Compound; Symmetry; Functional; Result
C₂₆H₁₈Br₄CuN₄O₂; P1̄, triclinic; r2SCAN+rVV10; "N 2p orbital occupancy per atom 3.9; VBM-referenced center of mass of the occupied N 2p partial DOS -5.92 eV; H 1s orbital occupancy per atom 0.6; VBM-referenced center of mass of the occupied H 1s partial DOS -6.63 eV; Cu 3d orbital occupancy per atom 9.4; VBM-referenced center of mass of the occupied Cu 3d partial DOS -3.07 eV"
ScNbSi2; P2/c; r²SCAN; "color coordinate L* 76; CIELAB red-green coordinate a* -1; b* value 2; chroma C* 3"
LaAuO₂; Immm, orthorhombic; r2SCAN shifted to the HSE06 gap; "long-wavelength refractive index 2.31; high-frequency dielectric constant ε_∞ 5.34; real refractive index (589 nm) 2.47; Δn (long-wavelength limit) 0.245; birefringence Δn at 589 nm 0.392; absorption threshold for vertical transitions at α = 1 μm⁻¹ 2.84 eV"
SrAuSbTe3; P21/m; r2SCAN+rVV10; "m*_h,b 0.27 m_e; hole effective mass along [100] 2.7 m_e; out-of-plane hole effective mass (⊥ ab) 24 m_e"